DFT results

formula	symmetry	functional	remark	result
rhombohedral InBiMnTe₄	R3m, no. 160	PBE+D3(BJ)	-	conventional cell volume (hexagonal axes) 612.4 Å³; number of atoms in the cell 21; volume per atom 29.16 Å³
tetragonal Pb₂TeSe	P4/mmm, no. 123	GFN1-xTB (tight binding)	-	conventional cell volume 113.3 Å³; number of formula units Z 1
IrRh2CoAl4	R-3m	SevenNet-0 (machine-learned potential)	-	conventional cell volume (hexagonal axes) 316.6 Å³; number of formula units Z 3
orthorhombic ZnAu₂SiS₄	Pmn2₁, no. 31	r2SCAN	-	conventional cell volume 338.5 Å³; number of atoms in the cell 16
rhombohedral perovskite AlLaO₃	-	r2SCAN	-	conventional cell volume (hexagonal axes, 30 atoms) 326.3 Å³
monoclinic Ru₂Tm₃Pr₂	C2/c, no. 15	r2SCAN	-	conventional cell volume 729.4 Å³; number of formula units Z 4
hexagonal NbSc₂B₆	P6/mmm, no. 191	PBEsol	-	conventional cell volume 84.60 Å³; number of formula units Z 1
hexagonal Zr₂Al₃C₃Bi₂	P6₃/mmc, no. 194	r2SCAN+rVV10	-	conventional cell volume 334.6 Å³; number of atoms in the cell 20
H8N2IBr	P4mm	PET-MAD-S 1.6+D3(BJ) (machine-learned potential)	-	conventional cell volume 144.1 Å³; number of atoms in the cell 12; volume per atom 12.01 Å³
Ga3Al2PSb2As2	Cm	PBE	-	conventional cell volume 508.8 Å³; number of formula units Z 2; volume per atom 25.44 Å³
orthorhombic AgCs₂As	Cmcm, no. 63	r2SCAN	-	conventional cell volume 591.6 Å³; number of formula units Z 4; volume per atom 36.98 Å³
BeCd2O3	Imm2	MACE-MPA-0+D3(BJ) (machine-learned potential)	-	conventional cell volume 149.9 Å³; number of formula units Z 2
orthorhombic CoMgLiB₆	Pmma, no. 51	PBEsol	-	conventional cell volume (18 atoms) 148.1 Å³
tetragonal Ru₃Nb₂Sc	P4/mmm, no. 123	PET-OMat-S (machine-learned potential)	-	conventional cell volume 97.60 Å³; number of formula units Z 1
Si4SSe7	C2	r2SCAN	-	conventional cell volume (24 atoms) 623.1 Å³
cubic TlSr	Pm-3m, no. 221	PBE	doubtful	conventional cell volume (Z = 1) 69.97 Å³
cubic W₂RbO₆	Fd-3m, no. 227	LDA	-	conventional cell volume 1079 Å³; number of atoms in the cell 72
L12 TiZn3	Pm-3m	r2SCAN	-	conventional cell volume 58.51 Å³; number of atoms in the cell 4
Zn4S3O	Cm	MACE-MPA-0 (machine-learned potential)	-	conventional cell volume 288.0 Å³; number of atoms in the cell 16
trigonal Sn₂CaSe₃	P-3m1, no. 164	TPSS	-	conventional cell volume (6 atoms) 164.8 Å³; volume per atom 27.47 Å³
monoclinic Tl₂SiSe₂S	C2/m, no. 12	r2SCAN+rVV10	-	conventional cell volume (Z = 4) 667.0 Å³
trigonal MoWN₂	P-3m1, no. 164	PBEsol	-	conventional cell volume (16 atoms) 158.4 Å³
Y5Co2Te	I4/mcm	r2SCAN	-	conventional cell volume 791.0 Å³; number of atoms in the cell 32; volume per atom 24.72 Å³
PrCu2Si2	I4/mmm	r2SCAN+rVV10	-	conventional cell volume 164.4 Å³; number of formula units Z 2
rhombohedral Ir₄Ge₃Sb₆Se₃	R-3, no. 148	r2SCAN+rVV10	-	conventional cell volume (hexagonal axes, Z = 6) 2184 Å³
BaSrTi2O6	Amm2	LDA	-	conventional cell volume (20 atoms) 237.6 Å³
orthorhombic La₄Zn₄Ge₂InSn	Imm2, no. 44	MACE-MPA-0 (machine-learned potential)	-	conventional cell volume (24 atoms) 600.5 Å³; volume per atom 25.02 Å³
LaTcRuSi2	I-4m2	r2SCAN	-	conventional cell volume 182.0 Å³; number of formula units Z 2
tetragonal Cu₂Ta	I4/mmm, no. 139	PBEsol	-	conventional cell volume (6 atoms) 80.91 Å³
cubic Ga₄SbP₃	P-43m, no. 215	PET-OMat-S (machine-learned potential)	-	conventional cell volume (8 atoms) 184.0 Å³
tetragonal Al₂BiSe₄	P4/nnc, no. 126	r2SCAN+rVV10	-	conventional cell volume 755.7 Å³; number of formula units Z 4
cubic AuLi₃Te₂	I4₁32, no. 214	SevenNet-0 (machine-learned potential)	-	conventional cell volume 1146 Å³; number of formula units Z 8; volume per atom 23.88 Å³